Crystal; Symmetry; Theory; Remark; Formation energy from the elements [eV atom⁻¹]
NbB4; P63/mmc; DFT (PBEsol); -; -0.25
Li2GeO3; Cmc21; r2SCAN meta-GGA; -; -2.13
BSi2Sb; I-42d; SevenNet-0 (machine-learned potential); -; 0.08
C16H16N2S4; P-1; HSE06+D3(BJ); doubtful: it includes the strain energy of another functional's geometry; -0.01